Crystal  Symmetry  Method  Remark  Result
Co2PtCu  Pmmm  DFT-LDA  another spin order may be lower  magnetic moment per formula unit 3.61 μB
NiIr2Zn  P4/mmm  DFT (r2SCAN)  -  magnetic moment 0.00 μB per formula unit
FePtSb5As  C2/m  DFT (r2SCAN)  -  net moment per formula unit 0.00 μB
ScTi2N3  P-3m1  DFT (r2SCAN)  -  total magnetic moment 0.00 μB/formula unit
FeIr3  Pm-3m  DFT (PBE)  not the ground state  magnetic moment per formula unit 3.15 μB
Sr2TiVO6  P4/mmm  DFT (r2SCAN)  -  magnetic moment 1.0 μB/formula unit
NaSbS2  R-3m  r²SCAN+rVV10  -  total spin moment per formula unit 0.00 μB
Ca5Pt9Si4  R-3m  DFT (r2SCAN)  -  net moment 0.00 μB/formula unit
CaLaGe3  Cmcm  DFT (PBEsol)  -  magnetic moment 0.00 μB/formula unit
K3CrGe2O7  C2/c  PBE+U  -  total spin moment 0.00 μB/formula unit
EuLaPd2Sb2  P-3m1  hybrid DFT (HSE06)  another spin order may be lower  total spin moment 6.98 μB/formula unit
SrReO4  Ama2  DFT (r2SCAN)  the magnetic order is undecided  total magnetic moment per formula unit 0.26 μB